DFT results

crystal, symmetry, theory, remark, energy of formation [eV per atom]
Ca2RuO4, I4/mmm, DFT-HSE06, doubtful: it includes the strain energy of another functional's geometry, -2.11
Sr2PbS4 (strontium lead sulfide), "P2_1/m, #11", DFT-r2SCAN, -, -1.42
TiVO4, P2/c, r2SCAN+U, -, -2.85
K3YV2O8, P-3m1, DFT-r2SCAN, -, -2.80
intermetallic CaMgAl, "Imma, #74", DFT-r2SCAN, -, -0.21
YPdGe, Imm2, DFT-r2SCAN, -, -1.05
intermetallic NbTaV, "Imma, #74", DFT-HSE06, -, 0.03
intermetallic SrAg2Zn2, "I4/mmm, #139", DFT-HSE06, doubtful: it relaxed to a cell whose proportions differ from the given one's by over 8%, -0.19
intermetallic Sc6Mg5Hg, "Cmmm, #65", r2SCAN+rVV10, -, -0.12
intermetallic DyCuAl, "P-62m, #189", DFT-r2SCAN, -, -0.50
KHI2, C2/c, LAK, doubtful: it includes the strain energy of another functional's geometry, -0.93
BiSb3O6, P21, r2SCAN+rVV10, -, -1.43